Formula; Space group; Functional; Spin magnetic moment of Mo [Bohr magnetons]
monoclinic MoO2; P21/c; DFT-HSE06; 0.52